{"compound": "trigonal Al₃NP₂", "space_group": "P3m1", "method": "DFT (PBEsol)", "elastic stiffness c44 [GPa]": 41.91, "Poisson's ratio (Voigt–Reuss–Hill average)": 0.299, "Vickers hardness (empirical model) [GPa]": 7.164, "polycrystalline longitudinal elastic wave velocity vl [km s⁻¹]": 8.014, "polycrystalline shear wave velocity [km s⁻¹]": 4.289, "Debye temperature derived from elastic moduli [K]": 556.4}
{"compound": "hexagonal Rh₃Pd₃Sn₂Ge", "space_group": "P6̄2m", "method": "r2SCAN meta-GGA", "density ρ [g/cm^3]": 10.75, "cohesive energy [eV/atom]": 4.76, "DOS(EF) [per eV per atom]": 0.59}
{"compound": "tetragonal ThIr₃P", "space_group": "I4mm", "method": "r2SCAN meta-GGA", "cell volume per atom [Å³/atom]": 17.3}
{"compound": "triclinic LiMgGaH₆", "space_group": "P1̄", "method": "r2SCAN meta-GGA", "cell volume per atom [Å³/atom]": 10.5}